Computed values

According to DFT-PBEsol, cubic CaLa2Se4 in Fd-3m has a formation energy of -1.89 eV/atom.

According to r2SCAN+rVV10, triclinic C16H18NPS2 in P-1 has a formation energy of -0.05 eV/atom.

At the DFT-r2SCAN level, Sc2Zr in R32 shows a formation energy of 0.01 eV/atom.

At the rSCAN level, tetragonal NaMg2AlS4 in I-42m shows a formation energy of -1.54 eV/atom.

According to PET-OMat-S (machine-learned potential), WCo2Ni in I4/mmm has a formation energy of -0.05 eV/atom.

According to r2SCAN+rVV10, monoclinic Rb3SiPo3 in C2/m has a formation energy of -0.79 eV/atom.

According to DFT-r2SCAN, monoclinic Ga3AlP2N2 in Pm has a formation energy of -0.55 eV/atom.

According to DFT-r2SCAN, trigonal KLiTiF6 in P312 has a formation energy of -3.51 eV/atom.

According to r2SCAN+rVV10, orthorhombic Ta3Nb2Fe in Cmmm (FM) (remark: doubtful: it includes the strain energy of another functional's geometry) has a formation energy of 0.06 eV/atom.

According to r2SCAN+rVV10, monoclinic FrRbVSe3 in C2/m has a formation energy of -1.24 eV/atom.

At the SevenNet-0 (machine-learned potential) level, orthorhombic Ba2CrWNi2As4 in C222 (superlattice with 1/1 periodicity) shows a formation energy of -0.57 eV/atom.

At the DFT-r2SCAN level, triclinic NaLa2TaS4O2 in P1 shows a formation energy of -2.39 eV/atom.

At the DFT-r2SCAN level, eakerite (Ca2Al2SnSi6O18(OH)2·2H2O) shows a formation energy of -2.60 eV/atom.

At the DFT-r2SCAN level, tetragonal W2Ti2Ge3Si5 in P4mm shows a formation energy of -0.21 eV/atom.

According to TM, Tl3ClBr2 in P-3m1 has a formation energy of -0.94 eV/atom.

At the r2SCAN+rVV10 level, monoclinic Na2Sn3GeAs4 in Cm shows a formation energy of -0.28 eV/atom.

According to DFT-r2SCAN, monoclinic Au4Zr2Se3S3 in Cm has a formation energy of -0.78 eV/atom.

According to DFT-r2SCAN, orthorhombic TlBaVO4 in Pnma has a formation energy of -2.59 eV/atom.

At the r2SCAN+rVV10 level, tetragonal Cs2SnBr5F in I4mm shows a formation energy of -1.70 eV/atom.

According to SCAN+rVV10, cubic NbCr3C4 in Pm-3m (remark: doubtful) has a formation energy of -0.01 eV/atom.

According to DFT-r2SCAN, monoclinic Cs3NaIrO4 in C2/c has a formation energy of -1.38 eV/atom.

According to DFT-r2SCAN, trigonal TaB6 in P3m1 has a formation energy of -0.14 eV/atom.

At the DFT-r2SCAN level, tetragonal Sc5Zn4In in P4/mmm shows a formation energy of -0.44 eV/atom.

According to DFT-HSE06, BaGe2 in Pnma has a formation energy of -0.57 eV/atom.

According to PET-MAD-S 1.6 (machine-learned potential), monoclinic Ag2InGaSe2Te2 in C2 has a formation energy of -0.44 eV/atom.

According to r2SCAN+rVV10, tetragonal MgHg2ZnSe4 in I-4 has a formation energy of -0.67 eV/atom.

At the DFT-PBEsol level, tetragonal Co3Bi in I4/mmm shows a formation energy of 0.41 eV/atom.

According to DFT-r2SCAN, orthorhombic TlPu2F7 in Cmmm has a formation energy of -3.62 eV/atom.

According to r2SCAN+rVV10, monoclinic KSnBr2F in P21/m has a formation energy of -1.81 eV/atom.

According to DFT-r2SCAN, Tl2PuO2F4 in C2/m has a formation energy of -2.57 eV/atom.

According to DFT-PBEsol, orthorhombic Dy4GaSbS9 in Aea2 has a formation energy of -1.61 eV/atom.

At the DFT-r2SCAN level, orthorhombic SrCa2NpN4 in Imma shows a formation energy of -1.27 eV/atom.